Calculated properties

PBE predicts that rhombohedral perovskite KNbO3 has a volume of the conventional unit cell (hexagonal axes) of 201.1 Å³ and a number of atoms in the cell of 15.

PBE predicts that trigonal Na2CoMnO4 (space group P-3m1) has a unit cell volume (8 atoms) of 82.64 Å³.

r²SCAN gives rhombohedral Sc2RhAl3 (space group R-3m) a unit cell volume (hexagonal axes) of 307.8 Å³ and a number of formula units Z of 3.

r2SCAN+SOC gives BaPtGa3 (space group I4mm) a volume of the conventional unit cell of 217.9 Å³ and a number of formula units Z of 2.

r2SCAN+rVV10 predicts that orthorhombic Sc2Te2Se (space group Cmc2_1) has a unit cell volume (Z = 8) of 1115 Å³ and a volume per atom of 27.87 Å³.

r²SCAN gives Cu2CdSiSeS3 (space group Cm) a conventional cell volume of 317.8 Å³ and a number of formula units Z of 2.

r²SCAN gives monoclinic PbHg3CdZn4Sn3O16 (space group P2) a unit cell volume of 369.0 Å³ and a number of formula units Z of 1.

r²SCAN predicts that trigonal CrCdGaF6 (space group P312) has a volume of the unit cell (9 atoms) of 142.4 Å³.

PBEsol predicts that GdInO3 (space group Pnma) has a volume of the conventional unit cell of 261.6 Å³ and a number of formula units Z of 4.

HSE06 gives ScAl3N4 (space group Amm2) a unit-cell volume of 182.1 Å³ and a number of atoms in the cell of 16.

r2SCAN+rVV10 predicts that orthorhombic In4As2S3 (space group Cmc2_1) has a unit-cell volume (Z = 4) of 1002 Å³.

TM predicts that monoclinic Os2O5 (space group C2/m) has a unit cell volume (14 atoms) of 182.0 Å³.

PET-OMat-S (machine-learned potential) predicts that Y2C electride (space group R-3m) has a conventional cell volume (hexagonal axes) of 206.2 Å³ and a number of atoms in the cell of 9.

r2SCAN+U predicts that orthorhombic K2CoO2 (space group Ibam) has a cell volume (Z = 4) of 335.2 Å³.

LDA predicts that cubic MnSi2 (space group Fm-3m) (remark: doubtful) has a volume of the conventional unit cell of 155.3 Å³ and a number of formula units Z of 4.

r2SCAN+rVV10 gives SrTeO4 (space group P2/c) a conventional cell volume (12 atoms) of 172.8 Å³.

rMS-RPBEl gives KClF6 (space group R-3) (remark: doubtful) a unit cell volume (hexagonal axes, Z = 3) of 433.5 Å³.

SevenNet-0 (machine-learned potential) gives TiW2 (space group P63/mmc) a unit cell volume (Z = 4) of 209.3 Å³ and a volume per atom of 17.44 Å³.

r2SCAN+rVV10 gives triclinic CoTiO2(OH)3 (space group P1) a unit cell volume (Z = 2) of 170.8 Å³ and a volume per atom of 8.540 Å³.

WC gives AlB2-type TiB2 (space group P6/mmm) a unit cell volume (Z = 1) of 25.22 Å³.

PBE predicts that orthorhombic Al3PAs2 (space group Imm2) has a volume of the conventional unit cell (12 atoms) of 271.9 Å³.

r²SCAN gives orthorhombic HfW (space group Cmmm) a unit cell volume (4 atoms) of 72.64 Å³.

r²SCAN gives monoclinic PbGe4O9 (space group C2) a cell volume (Z = 2) of 357.0 Å³.

PBEsol predicts that YGaAl6N8 (space group C2/m) has a conventional cell volume (Z = 2) of 299.8 Å³.